{"compound": "Ta4V5", "space_group": "I4/mmm, #139", "method": "PBEsol", "unit cell volume (18 atoms) [Å³]": 272.0, "volume per atom [Å³]": 15.11}
{"compound": "PbGe3C", "space_group": "Imm2, #44", "method": "SevenNet-l3i5 (machine-learned potential)", "conventional cell volume (20 atoms) [Å³]": 409.2}
{"compound": "A-type lutetia", "method": "LAK", "unit cell volume (Z = 1) [Å³]": 63.42, "volume per atom [Å³]": 12.68}
{"compound": "DyNiSi2", "space_group": "Cmcm", "method": "r2SCAN", "conventional cell volume [Å³]": 256.5, "number of formula units Z": 4, "volume per atom [Å³]": 16.03}
{"compound": "Li3SeH", "space_group": "Pm-3m, #221", "method": "HSE06", "unit cell volume [Å³]": 60.14, "number of atoms in the cell": 5}
{"compound": "CsNbOS2", "space_group": "P4mm, #99", "method": "PBE", "cell volume [Å³]": 132.2, "number of formula units Z": 1}
{"compound": "RbMnP", "space_group": "P4/nmm, #129", "method": "MACE-MPA-0 (machine-learned potential)", "unit cell volume [Å³]": 165.5, "number of atoms in the cell": 6}
{"compound": "cobalt aluminum oxide spinel", "method": "PET-OMat-S (machine-learned potential)", "cell volume V [Å³]": 547.0, "number of atoms in the cell": 56}
{"compound": "MgCdHgS3", "space_group": "P-4m2, #115", "method": "PBEsol", "volume of the conventional unit cell (12 atoms) [Å³]": 289.8}
{"compound": "MnIrP", "space_group": "P-62m, #189", "method": "SevenNet-l3i5 (machine-learned potential)", "unit-cell volume (9 atoms) [Å³]": 124.3}
{"compound": "RbCuPdSe5", "space_group": "P21/m", "method": "r2SCAN+rVV10", "cell volume V (16 atoms) [Å³]": 400.5}
{"compound": "LaGaSe2", "space_group": "R-3m, #166", "method": "HSE06", "unit-cell volume (hexagonal axes, Z = 3) [Å³]": 356.7}
{"compound": "Pt3NiGe2Si2", "space_group": "Pm, #6", "method": "PET-OMat-S (machine-learned potential)", "unit cell volume [Å³]": 122.4, "number of atoms in the cell": 8}
{"compound": "AgZnBS3", "space_group": "C222_1, #20", "method": "r2SCANh", "unit-cell volume (24 atoms) [Å³]": 413.8}
{"compound": "Hf4MnRu", "space_group": "Pmmn", "method": "PBEsol", "conventional cell volume [Å³]": 211.7, "number of atoms in the cell": 12}
{"compound": "CoNi3", "space_group": "I4/mmm", "method": "PET-OMat-S (machine-learned potential)", "unit-cell volume [Å³]": 172.5, "number of formula units Z": 4}